Computed values

[r²SCAN] SrHfCu4Al2 [P-6m2], neutral Hf-on-Cu antisite (11-fold site), 32-atom cell: average outward movement of the atoms coordinating the defect site = 0.136 Å, displacement d_max of the most displaced host atom = 0.484 Å
[r²SCAN] BaPdP [P-6m2], neutral vacancy on the barium sublattice, 24 atoms/cell: average outward movement of the atoms coordinating the defect site = -0.004 Å, displacement d_max of the most displaced host atom = 0.119 Å